DFT (PBEsol) predicts that W6RhNi in Pm-3 has a volume of the conventional unit cell (8 atoms) of 118.8 Å³. MACE-MPA-0 (machine-learned potential) predicts that Ba2SrIrO6 in Fm-3m (remark: not the ground state) has a conventional cell volume of 651.4 Å³, a number of atoms in the cell of 40 and a volume per atom of 16.28 Å³. HSE06 hybrid DFT gives cesium metavanadate (CsVO3) in Pbcm a volume of the unit cell of 442.8 Å³ and a number of atoms in the cell of 20. r2SCAN meta-GGA predicts that In2Ga3As3Sb2 in R3m has a cell volume (hexagonal axes) of 826.9 Å³ and a number of formula units Z of 3. r2SCAN meta-GGA gives CsK2IrH6 in Fm-3m a unit cell volume of 662.4 Å³, a number of formula units Z of 4 and a volume per atom of 16.56 Å³. r2SCAN meta-GGA gives L12 LaSn3 in Pm-3m a volume of the conventional unit cell (Z = 1) of 110.8 Å³ and a volume per atom of 27.69 Å³. PET-OMat-S (machine-learned potential) predicts that Ca3CdF8 in Pm-3m has a unit cell volume (12 atoms) of 167.5 Å³ and a volume per atom of 13.96 Å³. SevenNet-0 (machine-learned potential) predicts that CuAu-ordered InGaSb2 has a cell volume V of 133.1 Å³ and a number of formula units Z of 1.